DFT results

When KYP2S6 in P-1 is calculated with r2SCAN meta-GGA, the G is 12.1 GPa, the Young modulus is 31.3 GPa, the Poisson's ratio σ is 0.29, the ρ is 2.64 g cm⁻³, the bulk modulus under hydrostatic loading is 23.7 GPa and the universal anisotropy index A^U is 2.8. We ran r2SCAN+rVV10 on LaBiSe in I4/mmm and found that its G is 39.5 GPa, its Young modulus is 98.5 GPa, its Poisson's ratio σ is 0.25, its ρ is 8.05 g cm⁻³, its bulk modulus under hydrostatic loading is 63.7 GPa and its universal anisotropy index A^U is 0.68.